DFT results

formula	symmetry	system	theory	remark	result	observed
Zr<sub>3</sub>NiO	Cmcm	+2% biaxial strain parallel to (001)	hybrid DFT (HSE06)	without LO-TO splitting	top zone-centre optical mode 404 cm-1	-
antifluorite Li<sub>2</sub>O	-	Cu interstitial	hybrid DFT (HSE06)	-	transition level ε(2+/1+) measured from the VBM 1.25 eV; transition level ε(2+/1+) measured down from the CBM 5.41 eV; transition level ε(0/1-) measured from the VBM 6.10 eV; transition level ε(0/1-) measured down from the CBM 0.55 eV	-
ordered Cu<sub>2</sub>Cd<sub>0.5</sub>Zn<sub>0.5</sub>SnS<sub>4</sub>	P-42m	Al atom occupying a Sn lattice site, Wyck. 1c, x/a = 0, y/b = 0, z/c = 0.5	r²SCAN with HSE06 band edges	-	transition level ε(0/1-) measured from the VBM 0.06 eV; transition level ε(0/1-) measured down from the CBM 1.07 eV	-
BeS	P-3m1	at the lattice parameters of BeSe	B3PW91	-	calculated band gap 5.02 eV	unstrained BeS (F-43m): band gap 5.5 eV
Pt<sub>4</sub>B	P4/nmm	-	DFT (r2SCAN)	elastically unstable	11 component of the elastic stiffness tensor in Voigt notation 342 GPa; 12 component of the elastic stiffness tensor in Voigt notation 323 GPa; 13 component of the elastic stiffness tensor in Voigt notation 156 GPa; 33 component of the elastic stiffness tensor in Voigt notation 454 GPa; 44 component of the elastic stiffness tensor in Voigt notation -31.2 GPa; 66 component of the elastic stiffness tensor in Voigt notation 219 GPa	-
LiScO<sub>2</sub>	I4<sub>1</sub>/amd	-	G0W0@r²SCAN, with spin-orbit coupling where it matters, averaged at 300 K, over all directions	-	average hole effective mass (G0W0) 1.68 m_e	-
MnIrZnGa	F-43m	-	DFT (r2SCAN)	-	450 nm reflectance 39 %; 550 nm reflectance 44 %; 633 nm reflectance 46 %; 650 nm reflectance 46 %	-
Tl<sub>3</sub>ScSb<sub>2</sub>Se<sub>6</sub>	C2/m	-	DFT (r2SCAN)	-	non-SOC r2SCAN band gap 0.82 eV	-
YB<sub>6</sub>(110) on an orthorhombic BaTiO<sub>3</sub>(010) substrate	-	-	r²SCAN+rVV10	this method failed a lab check: work of separation	work of separation W<sub>sep</sub> 2.00 J/m2	-
Sr<sub>5</sub>CaTe<sub>6</sub>	C2/m	-	r²SCAN with spin–orbit coupling	-	thermopower of the undoped material at 900 K assuming DOS-proportional scattering -215 μV K⁻¹	-
Ba2SrRhO6	C2/m	-	DFT (r2SCAN)	-	44 component of the elastic stiffness tensor in Voigt notation 24.3 GPa; 55 component of the elastic stiffness tensor in Voigt notation 54.6 GPa; 66 component of the elastic stiffness tensor in Voigt notation 14.2 GPa; 15 component of the elastic stiffness tensor in Voigt notation 13.8 GPa; 25 component of the elastic stiffness tensor in Voigt notation -21.4 GPa; 35 component of the elastic stiffness tensor in Voigt notation -5.9 GPa	-
LuRh	Pm-3m	(111) surface	DFT (r2SCAN)	-	surface energy σ 1.78 J/m2	-
NiCu<sub>2</sub>	P-3m1	ε = +2.25% along [11-20], all other strain components zero	DFT (r2SCAN)	-	minimum optical phonon frequency ω<sub>min</sub> at the Γ point (imaginary modes negative) 105.8 cm-1	-
ordered MgS<sub>0.5</sub>Se<sub>0.5</sub>	R-3m	-	DFT (r2SCAN)	-	minimum optical phonon frequency ω<sub>min</sub> at the Γ point (imaginary modes negative) 137.8 cm-1; Tr(κ<sub>L</sub>)/3 at 300 K 5.510 W/mK; κ<sub>L</sub>,c(300 K) 5.506 W/mK; average lattice thermal conductivity of the isotopically pure crystal at 300 K 5.672 W/mK	-
1L-MoSe<sub>2</sub> in contact with Ta(110)	-	-	r²SCAN+rVV10 with HSE06 band edges	this method failed a lab check: a barrier's change between two contacts, against spectra	electron barrier height 0.833 eV; hole barrier height 0.972 eV	-
CaAu<sub>2</sub>Al	P6<sub>3</sub>/mmc	-	DFT (PBEsol)	-	E<sub>form</sub> -0.67 eV/atom	-
Er5Au2Sb	I4/mcm	(001) surface, ending in half a plane of Sb over 2 Er	DFT (r2SCAN)	-	directionally averaged tensile surface stress 0.1 N/m	-
C12H10Dy2O16	P-1	(1-10) surface, ending in HO over H and H, from the bulk band edges	r²SCAN+rVV10	4f levels left out	CBM depth below vacuum 3.79 eV	-
Ba<sub>3</sub>OSe<sub>2</sub>	C2/c	-	r²SCAN+rVV10 and r²SCAN	-	frequency of the most intense IR-active phonon 293 cm-1; intensity of the strongest IR band 462 km/mol; total IR intensity 2484 km/mol; highest polar LO phonon frequency 422 cm-1	-
Hf<sub>2</sub>Ti<sub>2</sub>NbN<sub>5</sub>	R-3m	-	DFT (PBEsol)	-	B<sub>0</sub> 289 GPa	-
FeTiTaO<sub>6</sub>(100)	P4<sub>2</sub>nm	outermost layer 3 O, subsurface FeTiTa, from the bulk band edges	r²SCAN+U	-	VBM depth below vacuum 7.99 eV	-
chalcopyrite CuBTe<sub>2</sub>	-	-	PET-OMAD-S (machine-learned potential)	-	E<sub>form</sub> 0.16 eV/atom	-
Cd<sub>2</sub>ZnSe<sub>2</sub>S	Cmc2<sub>1</sub>	H interstitial	r²SCAN+rVV10 with HSE06 band edges	-	transition level ε(1+/1-) measured from the VBM 1.62 eV; transition level ε(1+/1-) measured down from the CBM 0.41 eV	-
ZrTiSe4	P2/m	electrons	r²SCAN with spin–orbit coupling	The undoped crystal's own electrons and holes change the coefficient by 10 μV/K or more up to 10²⁰ per cm³ at 300 K, up to 10²⁰ at 600 K and up to 10²¹ at 900 K, and the second set's often at heavier doping and lower temperature too. Those values, of which some even have their sign reversed, hang on the overlap, and on giving electrons and holes the same relaxation time. r2SCAN can close a real gap. HSE06 gives these bands a gap of 0.23 eV	Seebeck coefficient at 300 K and a carrier concentration of 1e+18 cm⁻³ 18 μV K⁻¹; Seebeck coefficient at 300 K and a carrier concentration of 1e+19 cm⁻³ 5 μV K⁻¹; Seebeck coefficient at 300 K and a carrier concentration of 1e+20 cm⁻³ -88 μV K⁻¹; Seebeck coefficient at 300 K and a carrier concentration of 1e+21 cm⁻³ -73 μV K⁻¹	-
Ag<sub>5</sub>GaAl<sub>6</sub>	C2/m	-	DFT (r2SCAN)	-	principal component of the electric field gradient at the gallium site -8.13 ×10²¹ V/m²; gallium electric field gradient (EFG) asymmetry parameter 0.06; magnitude of C<sub>Q</sub>(Ga) 33.6 MHz; highest nuclear quadrupole resonance frequency of gallium 16.8 MHz	-
spinel Y<sub>2</sub>ZnS<sub>4</sub>	-	-	DFT (r2SCAN)	-	conduction-band effective mass 0.28 m_e	-
La<sub>2</sub>RhRuO<sub>8</sub>	P-1	-	DFT (r2SCAN)	-	24 component of the elastic stiffness tensor in Voigt notation -3.1 GPa; 25 component of the elastic stiffness tensor in Voigt notation -1.4 GPa; 26 component of the elastic stiffness tensor in Voigt notation -24.4 GPa; 34 component of the elastic stiffness tensor in Voigt notation 7.6 GPa; 35 component of the elastic stiffness tensor in Voigt notation 19.6 GPa; 36 component of the elastic stiffness tensor in Voigt notation 11.0 GPa	-
Au<sub>2</sub>Ag<sub>3</sub>(001)	Immm	slab thickness = 21.5 Å	MACE-MPA-0 (machine-learned potential)	-	surface energy σ 0.84 J/m2	-
ScZr<sub>5</sub>Al<sub>3</sub>	P6<sub>3</sub>/mcm	-	DFT (r2SCAN)	-	principal component of the electric field gradient at the scandium site 0.66 ×10²¹ V/m²; scandium electric field gradient (EFG) asymmetry parameter 0.00; magnitude of C<sub>Q</sub>(Sc) 3.52 MHz; highest nuclear quadrupole resonance frequency of scandium 0.753 MHz; principal component of the electric field gradient at the aluminum site 0.59 ×10²¹ V/m²; aluminum electric field gradient (EFG) asymmetry parameter 0.85	-
AgCuCdSiSe4	I-4	-	DFT (r2SCAN)	-	slope of E<sub>g</sub>(T) at 300 K from lattice expansion alone -0.07 meV/K; thermal-expansion term of the zero-point band-gap renormalisation -15 meV; thermal expansion (TE) correction to the static-lattice bandgap at 300 K -25 meV	-
HfSTe	P21/m	neutral S interstitial, 24-atom cell, from the pure elements	HSE06+D3(BJ)	doubtful: it includes the strain energy of another functional's geometry	energy of formation 0.50 eV	-
Ca3V5O12	C2/c	-	r²SCAN+U	-	N<sub>v</sub> at 300 K 2.1e+20 cm⁻³; spacing between the uppermost valence band and the next one of like spin 0.00 eV; energy offset to the valence-band maximum of the other spin channel 2.92 eV	-